## orthorhombic NaMgScTeSe2 (#44)
G0W0 from r²SCAN results
calculated least direct gap by G0W0, before the exciton: 2.12 eV

## triclinic NH4Na2Tl3Be2InAlF14 (#1)
G0W0 from r²SCAN results
calculated least direct gap by G0W0, before the exciton: 6.67 eV

## monoclinic GaAlO3, gap: G0W0
G0W0 from r²SCAN results
calculated least direct gap by G0W0, before the exciton: 6.34 eV